Q: What does DFT (r2SCAN) give for a V_F× center in orthorhombic Ba2Zn2F9 (Pnma) (4c site (0.19, 0.25, 0.73), under F-rich conditions)?
A: The defect formation energy without geometry optimisation is 1.46 eV and the change in total magnetic moment is -1 μB.

Q: What does hybrid DFT (HSE06) give for rhombohedral ordered In0.4Ga0.6As0.8Sb0.2 (R3m) ((0001) plane strained biaxially by +2%, remaining dimensions unchanged)?
A: The calculated electronic band gap is 0.00 eV.

Q: What does r2SCAN+rVV10 give for HgCdSe2 (Cm)?
A: The spontaneous electric polarisation (P_s) is 48.8 μC cm⁻², the upper bound on the polarization switching barrier is 89.5 meV per atom, the polar well depth ΔE per atom (upper bound) is 80.5 meV per atom, the upper bound on the ideal switching field is 31.8 MV/cm and the E_nonpolar − E_polar is 80.5 meV per atom.

Q: What does r2SCAN+rVV10 give for the (110) surface of AgMg2InSe4 (I-42m) (ending in Mg2Se2 over AgInSe2, from the bulk band edges)?
A: The E_vac − E_VBM is 6.10 eV.

Q: What does PBEsol+DMFT at 600 K give for KV4O8 (I4/m)?
A: The percentage of magnetic-ion-derived states at the poorer edge of the DMFT gap E_g, reported as 0 if E_g is zero or set by a wide band is 0.00 %.

Q: What does r2SCAN+rVV10 give for tetragonal Ir2CuZn (P4mm) (-1.5% uniaxial deformation along [100])?
A: The DOS within ~0.2 eV of E_F is 0.634 states/eV per atom, the average Fermi velocity is 3.927 10⁵ m/s, the strain energy per atom is 2.799 meV per atom and the uniaxial stress σ (positive in tension) is -4.636 GPa.

Task: estimate the MACE-MPA-0 (machine-learned potential) result for tetragonal Ag2HgGeTe4 (I-4).
Answer: lowest zone-center optical phonon frequency (negative if imaginary) 27.44 cm⁻¹

Q: What does r2SCAN+rVV10 give for amorphous Ge8S65Te27 (remark: a learned potential made the glass; its conductivities tend to be high)?
A: The Cahill-Pohl minimum thermal conductivity at 300 K is 0.28 W/mK, the Cahill-Pohl minimum thermal conductivity at high temperature is 0.28 W/mK, the longitudinal sound velocity is 2.34 km/s and the transverse speed of sound is 1.23 km/s.

Task: estimate the r2SCAN+rVV10 result for K4P2S6 (P21/c).
Answer: energy above the ground-state hull 0.0 meV per atom, cohesive energy of the solid 3.56 eV atom⁻¹ and mass density 2.11 g/cm3

Task: estimate the r2SCAN+rVV10 result for monoclinic La3RuI3 (P2_1/m).
Answer: 5p-projected electron count per I site in the occupied bands 5.2 and occupied I 5p band centre relative to E_F -4.53 eV

Q: What does r2SCAN+rVV10 give for monoclinic dithallium tritelluride (Cc)?
A: The mean energy of the filled tellurium 5p states measured from the valence band edge is -2.48 eV.

Q: What does hybrid DFT (HSE06) give for tetragonal Al3N2Sb (I-4m2)?
A: The lowest zone-center optical phonon frequency (negative if imaginary) is -95.10 cm⁻¹.

Task: estimate the r2SCAN+rVV10 with HSE06 band edges result for a Sr_Ag center in monoclinic ordered AgInSe0.5S1.5 (C2) (at the chemical potential limit most favorable to the defect).
Answer: formation energy with the Fermi level at midgap 0.98 eV

Q: What does r2SCAN+rVV10 shifted to the HSE06 gap give for C6H15Cu6NS5 (P-1)?
A: The calculated absorption onset relative to the band gap is 0.13 eV, the direct absorption edge (α = 10 μm⁻¹) is 3.22 eV, the α_direct at λ = 589 nm is 0.00 per μm and the ideal solar cell efficiency for a 0.5 μm thick absorber with direct absorption only is 9.3 %.

Task: estimate the rSCAN result for Mg2TiAl (P4/mmm).
Answer: DOS within ~0.2 eV of E_F 0.547 states/eV per atom and average Fermi velocity 3.963 10⁵ m/s

Q: What does r2SCAN+rVV10 give for orthorhombic K2AsH (Cmcm)?
A: The average volume per atom is 30.7 Å3/atom.